Simulation summary

We ran r2SCAN+rVV10 on monoclinic SiOSe in P2_1/c and found that its cell volume (12 atoms) is 253.9 Å³.
We ran DFT (r2SCAN) on tetragonal Y2Pd2Pt4B in I4/mmm and found that its cell volume is 292.7 Å³ and its number of atoms in the cell is 18.